DFT results

crystal & symmetry & functional & result \\
\hline
ordered LiAlS₀.₅Se₁.₅ & #5 & rVV10+U & unit cell volume 361.7 Å³; number of atoms in the cell 16 \\
Zr₃Se₂S₄ & #2 & r2SCAN+D3(BJ) & cell volume (9 atoms) 213.9 Å³ \\